GeSi7 (space group R3)
functional: LDA
cell volume (hexagonal axes, 24 atoms): 430.1 Å³

Ti4CoNi3Si4 (space group Pm)
functional: MS2
volume of the conventional unit cell (12 atoms): 153.8 Å³

SbSAt (space group Pnma)
functional: r2SCAN+rVV10
unit cell volume (Z = 4): 376.1 Å³

SnGeSi2O8 (space group P3)
functional: rigid-ion Morse (force field)
unit cell volume: 239.0 Å³
number of formula units Z: 1

SrPd4As6 (space group C2/c)
functional: r²SCAN
unit cell volume: 871.6 Å³
number of formula units Z: 4

NaYbCl4 (space group P2/c)
functional: r2SCAN+rVV10
unit cell volume: 312.4 Å³
number of atoms in the cell: 12
volume per atom: 26.03 Å³

Ga4P2BiSb (space group P-4m2)
functional: r²SCAN
conventional cell volume (8 atoms): 199.4 Å³

C4H4O4N2 (space group P2_1/c)
functional: r2SCAN+rVV10
volume of the unit cell (Z = 2): 276.6 Å³

ScNi2Cd (space group Fm-3m)
functional: revTPSS
conventional cell volume: 235.2 Å³
number of atoms in the cell: 16

Y3Ni2RuGa3 (space group P-62m)
functional: r²SCAN
unit cell volume (9 atoms): 162.5 Å³

Mg4TeSe3 (space group R3m)
functional: RPBE
volume of the unit cell (hexagonal axes): 725.7 Å³
number of formula units Z: 3

K2ZnC2O6 (space group R-3m)
functional: GGA-PBEsol
unit-cell volume (hexagonal axes, Z = 3): 394.8 Å³

dysprosium orthotantalate (space group C2/c)
functional: HSE
conventional cell volume: 293.0 Å³
number of formula units Z: 4

Ta3V (space group Fm-3m)
functional: GGA-PBEsol
unit cell volume: 265.4 Å³
number of atoms in the cell: 16

Fe3Co2Si3 (space group Cmmm)
functional: PET-OMat-S (machine-learned potential)
unit cell volume: 172.7 Å³
number of atoms in the cell: 16

lanthanum nickel dicarbide (space group Amm2)
functional: GGA-PBEsol
unit-cell volume (8 atoms): 107.9 Å³

tungsten(IV) oxide (space group R3m)
functional: GGA-PBE
unit cell volume (hexagonal axes): 125.0 Å³
number of formula units Z: 3
volume per atom: 13.89 Å³

AuGaO2 (space group R-3m)
functional: HSE
unit cell volume (hexagonal axes): 144.4 Å³
number of formula units Z: 3

YCu2Lu (space group Fm-3m)
functional: SevenNet-l3i5 (machine-learned potential)
conventional cell volume: 323.6 Å³
number of formula units Z: 4
volume per atom: 20.23 Å³

Ba2Sr2ZrW3O6N6 (space group Cc)
functional: r2SCAN+rVV10
unit cell volume: 1113 Å³
number of formula units Z: 4

cubic cobaltous oxide (space group Fm-3m)
functional: r²SCAN
unit cell volume: 75.68 Å³
number of atoms in the cell: 8
volume per atom: 9.460 Å³

Sc5SnSe4 (space group I4/m)
functional: GGA-PBEsol
volume of the conventional unit cell (20 atoms): 413.7 Å³

ZrPtGe (space group P63mc)
functional: SevenNet-0 (machine-learned potential)
unit cell volume: 108.8 Å³
number of atoms in the cell: 6

Sn2Si2CGe3 (space group Pmm2)
functional: SCAN
volume of the unit cell: 170.5 Å³
number of formula units Z: 1

ScMoO3(PO4) (space group R3)
functional: r2SCAN+U
unit cell volume (hexagonal axes, Z = 3): 527.4 Å³
volume per atom: 17.58 Å³

HfZr2Fe9 (space group R-3m)
functional: r²SCAN
volume of the conventional unit cell (hexagonal axes): 509.8 Å³
number of atoms in the cell: 36
volume per atom: 14.16 Å³

InGaPAs (space group Cm)
functional: PBEsol+D3
volume of the conventional unit cell: 383.5 Å³
number of atoms in the cell: 16
volume per atom: 23.97 Å³

cobalt digermanide (space group I4/mcm)
functional: PET-OMat-S (machine-learned potential)
volume of the unit cell (12 atoms): 170.4 Å³

GeSi2O6 (space group C222)
functional: MACE-MPA-0 (machine-learned potential)
unit cell volume (Z = 2): 267.0 Å³
volume per atom: 14.83 Å³

trigonal tellurium (space group P3_121)
functional: PBE+D3
volume of the unit cell: 101.2 Å³
number of atoms in the cell: 3

CuZnHgBS4 (space group I-4)
functional: vdW-DF-cx+U
unit cell volume: 280.0 Å³
number of atoms in the cell: 16
volume per atom: 17.50 Å³

Au2SnS3 (space group Cc)
functional: HISS+SOC
unit-cell volume (Z = 4): 612.0 Å³